DFT results

Calculations on Al2 Br6 I2 Ti1 [C2/m] with r2SCAN+U+rVV10 shifted to the HSE06 gap yield a long-wavelength index of refraction of 1.86, an optical permittivity ε_opt of 3.47, a n(589 nm) of 1.91, a double refraction at long wavelengths of 0.120, a birefringence Δn at 589 nm of 0.141 and an Abbe number of 26.
With DSH, we obtain for Ca2 H4 Pd1 [I4/mmm] a calculated direct band gap of 1.384 eV.
Calculations on bcc Li (110) grown on rhombohedral PdCoO₂ (01-12) with r2SCAN+rVV10 yield a work of separation (WoS) of 2.58 J/m^2, a shortest distance across the interface of 1.91 angstrom and a work function difference (Li minus PdCoO₂) of -1.84 eV.
With r2SCAN+rVV10, we obtain for Bi5 In1 Sr8 [I-4] a calculated band gap of the insulating spin channel of 0.60 eV.
With PBEsol, we obtain for Ba4Te3Se [Pm-3m] (on the lattice of Ba4PoTe3) a wavenumber of the lowest-lying optical phonon at the Brillouin zone centre (negative if imaginary) of 40.31 cm^-1, a mean clamped-ion dielectric constant of 5.871, an orientationally averaged refractive index in the long-wavelength limit of 2.423 and a n_e − n_o of 0.000.
Calculations on KNaYScSe4 [P2/m] with r2SCAN+D3(BJ) yield a wavenumber of the lowest-lying optical phonon at the Brillouin zone centre (negative if imaginary) of 78.27 cm^-1, a mean clamped-ion dielectric constant of 5.609 and an orientationally averaged refractive index in the long-wavelength limit of 2.368.
With PBEsol, we obtain for In2Ga2ZnCuO8 [Pm] a cell volume per atom of 12 Å³ per atom.
Calculations on CB electrons in As6 Ba1 Pt4 [C2/c] with r2SCAN + spin-orbit coupling (remark: The undoped crystal's own electrons and holes change the coefficient by 10 μV/K or more up to 10¹⁸ per cm³ at 600 K and up to 10¹⁹ at 900 K, and the second set's often at heavier doping and lower temperature too. Those values hang on the gap, and on giving electrons and holes the same relaxation time. r2SCAN usually makes a gap too narrow. HSE06 gives these bands a gap of 0.64 eV) yield a maximum PF/τ at 300 K of 5.5 ×10¹⁰ W/(m K² s), a maximum PF/τ at 600 K of 16 ×10¹⁰ W/(m K² s) and a maximum PF/τ at 900 K of 28 ×10¹⁰ W/(m K² s).